Calculated properties

La2OSeF2 (space group P63/m) was studied in r²SCAN, where its ratio of bulk modulus to shear modulus equals 1.98, its longitudinal sound velocity equals 4.77 km/s, its S-wave velocity V_S equals 2.62 km/s, its v_m equals 2.92 km/s, its characteristic Debye temperature Θ equals 326 K and its minimum lattice thermal conductivity equals 0.78 W/m-K.

Holes in Ca3ZnO4 (space group Cmmm) was studied in r²SCAN + SOC, where its largest ratio of power factor to scattering time at 300 K equals 25 ×10¹⁰ W/(m K² s), its largest ratio of power factor to scattering time at 600 K equals 53 ×10¹⁰ W/(m K² s) and its largest ratio of power factor to scattering time at 900 K equals 61 ×10¹⁰ W/(m K² s).

Within HSE06, F6 Pb1 Ti1 (space group Fm-3m, cubic) is found to have a ρ of 3.764 g cm⁻³, an average nearest-neighbor distance ⟨d_NN⟩ of 1.942 Å, a cell parameter a of 8.668 Å and a mean bond length between the Pb site and its 6 nearest neighbours of 2.467 Å.

Within r²SCAN, the F_O-Ge_Y associate in cubic yttria (space group Ia-3, cubic) is found to have a metastable (2+/1+) thermodynamic transition level above the valence band edge of 2.94 eV, a metastable (1+/0) thermodynamic transition level above the valence band edge of 2.17 eV and a metastable (2-/3-) thermodynamic transition level above the valence band edge of 4.81 eV.

Within r²SCAN+rVV10, the TaO2 (100) [P42/mnm]/RuO2 (100) [P42/mnm] interface is found to have a work of separation per unit area of 3.58 J/m^2, a shortest nearest-neighbour distance across the interface of 1.81 Å and a work function difference (film minus the substrate) of -0.87 eV.

Ge1 Rh1 Sc1 (space group P-62m, hexagonal) was studied in r²SCAN, where its n(Sc 3d) per atom summed over filled states equals 1.8, its Sc 3d-band center vs. E_F (occupied states) equals -2.19 eV, its n(Rh 4d) per atom summed over filled states equals 8.3, its Rh 4d-band center vs. E_F (occupied states) equals -2.81 eV, its n(Ge 4s) per atom summed over filled states equals 1.4 and its Ge 4s-band center vs. E_F (occupied states) equals -9.30 eV.

Ge1 S4 Y6 (space group Cmcm, orthorhombic) was studied in r²SCAN, where its free-carrier plasma energy without interband screening equals 2.23 eV, its unscreened plasma energy (minimum over polarisation directions) equals 1.72 eV, its ħω of the lowest plasmon equals 16.97 eV, its −Re(ε)/Im(ε) at a wavelength of 633 nm equals 0.58, its solar absorptance of an opaque sample equals 46 % and its light transmittance τ_v of a 10 nm layer equals 49 %.

a (110)-oriented Al2 Pd1 surface (space group Fm-3m, cubic) (Al2 Pd1-terminated, with Al2 Pd1 beneath) was studied in r²SCAN, where its surface energy σ equals 1.4 J/m^2.

Within PBEsol, Ba1 Sb3 (space group P21/c, monoclinic) is found to have a Hill shear modulus of 10.31 GPa, an isotropic Young's modulus in the Voigt–Reuss–Hill (VRH) scheme of 27.39 GPa, a median photon energy of the optical transitions of 1.604 eV, a Poisson's ratio from the Hill-averaged bulk and shear moduli of 0.328 and a polycrystalline longitudinal elastic wave velocity v_l of 2.590 km/s.

Ag1 As1 P2 Si2 (space group Cc, monoclinic) was studied in r²SCAN, where its ρ equals 4.114 g cm⁻³, its average nearest-neighbor distance ⟨d_NN⟩ equals 2.282 Å, its cell parameter a equals 6.663 Å, its b-axis length equals 11.65 Å, its length of lattice vector c equals 6.570 Å and its lattice parameter β (conventional cell) equals 107.7 °.

Within r²SCAN with HSE06 band edges, Vac_O in Cu1 Li1 O1 (space group I4/mmm, tetragonal) (in the growth that favours it most) is found to have a defect formation energy with E_F halfway between the VBM and CBM of 2.56 eV.

Within r²SCAN, Hf4 Ir1 Ru3 (space group I4/mmm, tetragonal) is found to have a total magnetic moment per atom of 0.0 μB per atom.

Within r²SCAN+U, Ba3 O9 Pu1 U2 (space group C2/m, monoclinic) is found to have an average partial charge on barium by Bader partitioning of 1.58 e, an average partial charge on uranium by Bader partitioning of 2.63 e, an average partial charge on plutonium by Bader partitioning of 2.08 e and an average partial charge on oxygen by Bader partitioning of -1.34 e.

Rh1 V1 (space group Cmmm, orthorhombic) (+1.5% biaxial strain in the (100) plane) was studied in SevenNet-0 (machine-learned potential) (remark: without LO-TO splitting), where its maximum zone-center phonon frequency (no LO-TO splitting) equals 283 cm^-1.

Ru1 Ta2 Ti1 (space group I4/mmm, tetragonal) was studied in r²SCAN, where its magnitude of C_Q(Ru) equals 49.2 MHz and its frequency of the uppermost Ru NQR line equals 14.8 MHz.

F6 Pb1 Pd1 (space group R-3, rhombohedral) (+1% biaxial strain in the (0001) plane) was studied in PBEsol, where its frequency of the lowest Γ-point optical mode (negative values denote imaginary frequencies) equals 84.37 cm^-1, its average high-frequency dielectric constant equals 3.950 and its orientationally averaged refractive index in the long-wavelength limit equals 1.988.